First-principles data

At the PET-OMat-S+D3(BJ) (machine-learned potential) level, YTaO4 (C2/m) shows a volume of the conventional unit cell (24 atoms) of 367.9 Å³. According to GGA-PBE, GaAs (gallium arsenide) has a volume of the conventional unit cell of 189.8 Å³, a number of atoms in the cell of 8 and a volume per atom of 23.73 Å³. According to GGA-PBEsol, cubic dititanium carbide has a volume of the conventional unit cell (48 atoms) of 625.1 Å³. According to r²SCAN-L, zinc yttrium carbide (ZnY₃C) (#221) has a volume of the conventional unit cell of 115.2 Å³ and a number of atoms in the cell of 5. At the r²SCAN level, aluminum molybdenum nitride (Al₅Mo₇N₁₄) (#8) shows a volume of the conventional unit cell of 1518 Å³ and a number of formula units Z of 6. At the r²SCAN level, osmium cobalt germanide (Os₂CoGe) (#140) shows a volume of the conventional unit cell of 218.2 Å³, a number of atoms in the cell of 16 and a volume per atom of 13.64 Å³. At the AM05 level, Mg2Ge2PBi3 (C2) shows a volume of the conventional unit cell (16 atoms) of 498.2 Å³. According to r²SCAN+rVV10, Ge₄S₃Se (#25) has a volume of the conventional unit cell of 165.5 Å³, a number of formula units Z of 1 and a volume per atom of 20.68 Å³. According to r²SCAN+rVV10, tin tantalum oxide (Sn₂TaO₆) (#5) has a volume of the conventional unit cell (Z = 8) of 902.2 Å³ and a volume per atom of 12.53 Å³. At the r²SCAN level, Co2Te5 (C2/c) shows a volume of the conventional unit cell (28 atoms) of 652.4 Å³. According to rev-vdW-DF2, ReCl₃ (rhenium trichloride) (#166) has a volume of the conventional unit cell (hexagonal axes, Z = 18) of 1850 Å³. At the r²SCAN level, beryllium zirconium oxide (Be₃Zr₂O₇) (#113) shows a volume of the conventional unit cell (24 atoms) of 220.6 Å³ and a volume per atom of 9.190 Å³. According to GGA-PBEsol, AsCs₂H₄O₈P (#6) has a volume of the conventional unit cell (Z = 1) of 234.9 Å³ and a volume per atom of 14.68 Å³. According to r²SCAN+rVV10, the Li-Pd-Sn compound Li₂PdSn (#216) has a volume of the conventional unit cell (Z = 4) of 251.2 Å³. At the DFT-LDA level, the Cs-Li-In-Bi compound CsLiInBi (#160) shows a volume of the conventional unit cell (hexagonal axes, 12 atoms) of 411.2 Å³. According to PET-OMat-S (machine-learned potential), Hf5Ni4Ge (P4/mmm) has a volume of the conventional unit cell (Z = 1) of 164.9 Å³. According to rev-vdW-DF2, zirconium titanium selenide (Zr₃TiSe₈) (#166) has a volume of the conventional unit cell (hexagonal axes) of 902.7 Å³ and a number of formula units Z of 3. At the r²SCAN level, the Sr-La-Pt compound SrLa₄Pt₄ (#87) shows a volume of the conventional unit cell (18 atoms) of 553.7 Å³. At the rigid-ion Morse (force field) level, O₈Si₂SnTi (#156) shows a volume of the conventional unit cell of 255.0 Å³ and a number of formula units Z of 1. At the r²SCAN level, GaIn3BAs5 (Cm) shows a volume of the conventional unit cell of 477.4 Å³, a number of formula units Z of 2 and a volume per atom of 23.87 Å³. According to GGA-PBE, cadmium zinc selenide (CdZn₃Se₄) (#160) has a volume of the conventional unit cell (hexagonal axes) of 603.0 Å³, a number of formula units Z of 3 and a volume per atom of 25.12 Å³. At the GGA-PBEsol level, ordered In₀.₇₅Ga₀.₂₅ (#221) shows a volume of the conventional unit cell (4 atoms) of 94.42 Å³. At the r²SCAN level, lithium yttrium telluride (LiYTe₂) (#227) shows a volume of the conventional unit cell of 1857 Å³ and a number of atoms in the cell of 64. At the PET-OMat-S+D3(BJ) (machine-learned potential) level, Mg8SeTe7 (Pmm2) shows a volume of the conventional unit cell of 512.7 Å³, a number of formula units Z of 1 and a volume per atom of 32.04 Å³. At the GGA-PBEsol level, Ge₈PbSi₃ (#1) shows a volume of the conventional unit cell (12 atoms) of 278.3 Å³. At the r²SCAN level, tantalum tungsten carbide (TaWC₂) (#123) shows a volume of the conventional unit cell of 43.11 Å³ and a number of formula units Z of 1. At the GGA-PBEsol level, inverse Heusler CoGeMn₂ (#216) (remark: doubtful) shows a volume of the conventional unit cell (16 atoms) of 180.2 Å³ and a volume per atom of 11.26 Å³. At the BLYP level, the V-Pd-Ag compound VPd₂Ag (#123) shows a volume of the conventional unit cell (Z = 1) of 65.35 Å³ and a volume per atom of 16.34 Å³. At the rev-vdW-DF2 level, GeSe₂Sn (#6) shows a volume of the conventional unit cell of 408.2 Å³ and a number of formula units Z of 4. According to r²SCAN, nickel aluminum oxide (Ni₃AlO₆) (#146) has a volume of the conventional unit cell (hexagonal axes) of 265.8 Å³ and a number of atoms in the cell of 30. At the GGA-PBEsol level, magnesium zinc oxide (MgZnO₂) (#115) shows a volume of the conventional unit cell of 47.28 Å³ and a number of formula units Z of 1. At the GGA-PBEsol level, AsBiGa₂ (#156) shows a volume of the conventional unit cell of 108.5 Å³ and a number of atoms in the cell of 4.